At the DFT (r2SCAN) level, Y2WO6 (P212121) (at 600 K) shows a cubic anharmonic force as a percentage of the harmonic force at classical thermal displacements of 20, a four-phonon share of heat-carrying phonon scattering in per cent of 7 and a percentage contribution of tunneling to thermal conductivity of 34.